DFT results

According to r2SCAN meta-GGA, Cu as an interstitial at the interface of Ge on Si(001) (0.84×10¹⁴ per cm²) (remark: another sort of site lies lower) has a ΔE$_{seg}$ (bulk Si → interface) of 0.05 eV and a ΔE$_{seg}$ (bulk Ge → interface) of -0.52 eV.

At the r2SCAN meta-GGA level, C in place of As at the interface of In0.25Ga0.75As on GaAs(001) (1.56×10¹⁴ per cm²) shows an E(solute at interface) − E(solute in bulk GaAs) of -0.10 eV, an E(solute at interface) − E(solute in bulk In$_{0.25}$Ga$_{0.75}$As) of 0.02 eV and a partitioning energy (bulk In$_{0.25}$Ga$_{0.75}$As minus bulk GaAs) of -0.12 eV.

At the HSE06 hybrid DFT level, an interstitial F atom at the GaP-on-Si(001) interface (1.69 x 10^14 cm^-2) shows a ΔE$_{seg}$ (bulk Si → interface) of -0.35 eV, an E(solute at interface) − E(solute in bulk GaP) of -0.66 eV and a site energy inside GaP with respect to that inside Si of 0.31 eV.